Computed values

Compound, Symmetry, Theory, Result
InAl3AsSb3, Pm, SevenNet-0 (machine-learned potential), volume of the unit cell 238.7 Å³; number of formula units Z 1
ZnPbS2, "R-3m, rhombohedral", PBEsol, "unit cell volume (hexagonal axes, 12 atoms) 244.0 Å³; volume per atom 20.34 Å³"